Computed values

Compound, Symmetry, System, Functional, Remark, Result
Rb2Li2SnO4, C2/m, -, TASK, -, hole mass (harmonic mean over directions) 2.196 m_e
rhombohedral SrPtH2, #166, -, r2SCAN, -, hole mass (harmonic mean over directions) 0.521 m_e
rhombohedral SrAsH, #160, -1.5% isotropic strain within the (0001) plane, PBEsol, -, "hole mass (harmonic mean over directions) 0.229 m_e; median energy of the optical transitions 3.585 eV; energy relative to the unstrained cell 2.386 meV/atom; mean in-plane stress, positive in tension -1.169 GPa"
Ga2Te5, I4/m, +1% uniaxial strain along [100], PBEsol, doubtful, hole mass (harmonic mean over directions) 0.346 m_e